Calculated properties

* langasite-type STGS: DFT-r2SCAN largest linear electro-optic coefficient 0.52 pm/V, (n³r)_max 2.97 pm/V, maximum electro-optic figure of merit n³r/ε (ε along the field) 0.26 pm/V
* GaSiPS [P3m1]: r2SCAN and r2SCAN+rVV10 largest linear electro-optic coefficient 0.84 pm/V, (n³r)_max 15.7 pm/V, maximum electro-optic figure of merit n³r/ε (ε along the field) 1.87 pm/V
* ZnGa2Se3S [P1]: DFT-r2SCAN largest linear electro-optic coefficient 3.91 pm/V, (n³r)_max 64.2 pm/V, maximum electro-optic figure of merit n³r/ε (ε along the field) 6.79 pm/V
* Mo3Se2S4 [#156]: r2SCAN and r2SCAN+rVV10 largest linear electro-optic coefficient 1.21 pm/V, (n³r)_max 14.9 pm/V, maximum electro-optic figure of merit n³r/ε (ε along the field) 2.78 pm/V